Simulation summary

crystal; symmetry; system; theory; remark; result
Ni0.82La0.12P0.06 glass; -; -; r2SCAN meta-GGA; a learned potential made the glass; "harmonic lattice specific heat C_V at 100 K 0.228 J/(g K); harmonic lattice specific heat C_V at 150 K 0.290 J/(g K); harmonic lattice specific heat C_V at 200 K 0.321 J/(g K); harmonic lattice specific heat C_V at 250 K 0.338 J/(g K); harmonic lattice specific heat C_V at 300 K 0.348 J/(g K); harmonic lattice specific heat C_V at 400 K 0.359 J/(g K)"
Y3Pt4Si6; P21/m; -; r2SCAN meta-GGA; -; "average Bader charge of Y 1.76 e; average Bader charge of Pt -2.17 e; average Bader charge of Si 0.57 e"
KAgHgBr6; P1; -; r2SCAN+rVV10 shifted to the HSE06 gap; -; "index of refraction at 589 nm along a principal axis tilted 50° from a 1.89; n (λ = 589 nm, E at 34° to b) 2.13; index of refraction at 589 nm along a principal axis tilted 45° from a 3.18"
T′-Pr2CuO4; I4/mmm; -; r2SCAN shifted to the HSE06 gap; -; "refractive index at 589 nm (E ⊥ c) 2.65; refractive index n_c at 589 nm 2.00"
Ti(10-10)/1L-HfS2 contact; -; -; r2SCAN+rVV10 with HSE06 band edges; "the sheet didn't stay whole; this method failed a lab check: a barrier's change between two contacts, against spectra"; "Schottky barrier to the conduction band 0.584 eV; Schottky barrier to the valence band 1.469 eV"
Zr2Be17; R-3m; electrons as charge carriers; r2SCAN + spin-orbit coupling; The undoped crystal's own electrons and holes change the coefficient by 10 μV/K or more up to 10²¹ per cm³ at 300 K, up to 10²¹ at 600 K and up to 10²¹ at 900 K, and the second set's often at heavier doping and lower temperature too. Those values, of which some even have their sign reversed, hang on the overlap, and on giving electrons and holes the same relaxation time; "Seebeck coefficient (1e+18 cm⁻³ doping, 300 K) 2 uV/K; Seebeck coefficient (1e+19 cm⁻³ doping, 300 K) 2 uV/K; Seebeck coefficient (1e+20 cm⁻³ doping, 300 K) 1 uV/K; Seebeck coefficient (1e+21 cm⁻³ doping, 300 K) -1 uV/K"
Cu7Sn; Fm-3m; -; r2SCAN meta-GGA; -; "reflectance dip wavelength 480 nm; reflectivity at the dip wavelength 55 %"
ScNiSi3(100) slab; Cmmm; spin polarization neglected; r2SCAN meta-GGA; -; workfunction 4.64 eV